crystal & space group & theory & result \\
\hline
hexagonal Cr$_{3}$GeC$_{2}$ & #194 & DFT (r2SCAN) & Cr–C nearest-neighbor distance 1.98 Å; Cr–Ge nearest-neighbor distance 2.66 Å \\
cubic K$_{3}$HTe & #221 & r²SCAN+rVV10 & K–H nearest-neighbor distance 2.65 Å; K–Te nearest-neighbor distance 3.74 Å \\